Computed values

Within r2SCAN+rVV10, orthorhombic SrCaSi(100)/silica(101) [I-42d] is found to have a work of separation of 1.28 J/m², a shortest distance across of 2.23 Å and an interface dipole of -2.13 eV.
Within r2SCAN, Ag3In(PO4)2 (#12) is found to have an energy of formation of -1.67 eV per atom.